Compound & Space group & Case & Functional & Result & measured \\
\hline
orthorhombic AlCaCu₄ & Cmmm & - & DFT-r2SCAN & density ρ 5.79 g cm⁻³; energy relative to competing phases 0 meV atom⁻¹; E_coh per atom 3.75 eV per atom; density of states at the Fermi level 0.46 per eV per atom & - \\
tetragonal Bi₂GdIO₄ & P4/mmm & - & DFT-PBE & density ρ 8.25 g cm⁻³; energy relative to competing phases -49 meV atom⁻¹; E_coh per atom 4.70 eV per atom & - \\
orthorhombic AsO₄Ru & Cmmm & - & DFT-r2SCAN & density ρ 6.59 g cm⁻³; energy relative to competing phases 105 meV atom⁻¹; E_coh per atom 4.53 eV per atom; density of states at the Fermi level 0.11 per eV per atom & - \\
rhombohedral K₂NbO₆Ru & R3̄ & - & DFT-r2SCAN & density ρ 4.11 g cm⁻³; energy relative to competing phases 26 meV atom⁻¹; E_coh per atom 5.22 eV per atom & - \\
trigonal As₆Cu₃Ti₅ & P3̄m1 & - & DFT-r2SCAN & density ρ 6.33 g cm⁻³; E_coh per atom 4.38 eV per atom; density of states at the Fermi level 0.504 per eV per atom & - \\
antifluorite dilithium selenide & - & +0.5% (001) biaxial strain & DFT-PBEsol & density ρ 2.911 g cm⁻³; average nearest-neighbor distance 2.581 Å; d_min(Se–first shell) 2.581 Å; maximum first-shell Se–neighbour separation r_max 2.581 Å; strain along the (001) plane normal -0.267 % & unstrained Li2Se (Fm-3m): density 2.91 g/cm³ \\
hexagonal BSi₂Ti₆ & P6̄2m & - & DFT-r2SCAN & density ρ 4.48 g cm⁻³; energy relative to competing phases -20 meV atom⁻¹; E_coh per atom 5.54 eV per atom; density of states at the Fermi level 0.52 per eV per atom & - \\
hexagonal BrCoO₃Rb₃ & P6₃/m & - & r2SCAN+U & density ρ 3.90 g cm⁻³; energy relative to competing phases 37 meV atom⁻¹ & - \\
tetragonal HNiTi & P4/mmm & - & DFT-r2SCAN & density ρ 6.23 g cm⁻³; energy relative to competing phases 129 meV atom⁻¹; E_coh per atom 4.26 eV per atom; density of states at the Fermi level 0.46 per eV per atom & - \\
tetragonal HK₂NbO₃ & I4mm & - & DFT-r2SCAN & density ρ 3.39 g cm⁻³; energy relative to competing phases -18 meV atom⁻¹ & - \\
monoclinic Ag₂O₅Th₂ & C2/m & - & r2SCAN+rVV10 & density ρ 7.71 g cm⁻³; energy relative to competing phases 270 meV atom⁻¹; E_coh per atom 6.31 eV per atom & - \\
tetragonal Co₄FeGe₂Ti & P4/mmm & - & DFT-r2SCAN & density ρ 8.44 g cm⁻³; energy relative to competing phases 12 meV atom⁻¹; E_coh per atom 4.84 eV per atom; density of states at the Fermi level 0.14 per eV per atom & - \\